First-principles data

iron chromium selenide FeCrSe4 (space group #12) by r2SCAN+rVV10 → magnetic moment 0.0 μB per atom
CaHg3 (space group P63/mmc) by r²SCAN → magnetic moment 0.0 μB per atom
Co5Zn2SiB2 (space group #127) by r²SCAN → magnetic moment 0.0 μB per atom
Mg3B17N14 (space group #187) by r²SCAN → magnetic moment 0.0 μB per atom
SC16 gallium(III) arsenide (space group #205) by r²SCAN → magnetic moment 0.0 μB per atom
iron nickel phosphide Fe3NiP2 (space group #26) by r²SCAN → magnetic moment 0.7 μB per atom
Hf-Mn-Ga compound Hf3Mn8Ga (space group #156) by r²SCAN → magnetic moment 0.0 μB per atom
calcium vanadium oxide CaVO3 (space group #2) by r2SCAN+U → magnetic moment 0.0 μB per atom
Ba-Ca-La-Rh compound BaCa2LaRh (space group #123) by r²SCAN → magnetic moment 0.1 μB per atom
Pd-Ni compound PdNi4 (space group #139), (100) slab, 8.9 Å thin film by HISS (remark: doubtful: the cells may be in different spin or electronic states, so their differences needn't come from the stated change) → magnetic moment 0.8 μB per atom
LiIrF5 (space group C2/c) by r²SCAN → magnetic moment 0.0 μB per atom
LiZnCo4Mo2N8 (space group #111) by r²SCAN → magnetic moment 0.0 μB per atom